Calculated properties

Crystal	Space group	Functional	Result
Pb2SiO4	I4/mmm	HSE06	lowest optical phonon frequency at Γ (imaginary shown as negative) -102.4 cm-1
Sc3AlGe2	Immm	r2SCAN	average Sc Bader charge 1.44 e; average Al Bader charge 0.08 e; average Ge Bader charge -2.21 e